Calculated properties

Task: estimate the PBEsol result for orthorhombic Al<sub>2</sub>Cr<sub>3</sub>C<sub>2</sub> (space group Cmmm) (remark: not the ground state).
Answer: magnetic moment 0.28 μB/atom

Q: What does r²SCAN give for Ce3PdPt2Sn3 (space group P-62m, hexagonal)?
A: The magnetic moment is 0.35 μB/atom.

Q: What does HSE06 give for NbVAu8 (space group Cmmm)?
A: The magnetic moment is 0.12 μB/atom.

Q: What does r2SCAN+U give for monoclinic CoBe<sub>2</sub>Cl<sub>6</sub> (space group C2/c)?
A: The magnetic moment is 0.00 μB/atom.

Q: What does r²SCAN give for monoclinic PtBa<sub>8</sub>As<sub>2</sub> (space group C2/m)?
A: The magnetic moment is 0.13 μB/atom.

Task: estimate the r2SCAN+rVV10 result for Ag2MnInSe4 (space group I-4).
Answer: magnetic moment 0.50 μB/atom